- trigonal CdZn5O6 [P3m1, No. 156]: GGA-PBE unit cell volume (12 atoms) 157.3 Å³
- tetragonal SnWO5 [I4mm, No. 107]: GGA-PBEsol volume of the conventional unit cell 260.3 Å³, number of atoms in the cell 14
- trigonal GaAlN2 [P3m1, No. 156]: revPBE cell volume V (4 atoms) 46.43 Å³
- trigonal SiBiSe3 [P-31m, No. 162]: optPBE-vdW volume of the unit cell (Z = 2) 290.0 Å³
- rhombohedral Ca3WO6 [R-3, No. 148]: GGA-PBEsol unit cell volume (hexagonal axes) 821.8 Å³, number of atoms in the cell 60
- tetragonal Ca2SO [P4/mmm, No. 123]: GGA-PBEsol cell volume (Z = 1) 74.01 Å³, volume per atom 18.50 Å³
- YAu2Si2 [I4/mmm]: GGA-PBE conventional cell volume 186.8 Å³, number of formula units Z 2, volume per atom 18.68 Å³
- monoclinic CuNiHfO4 [Pc, No. 7]: r2SCAN+U unit cell volume 758.8 Å³, number of atoms in the cell 70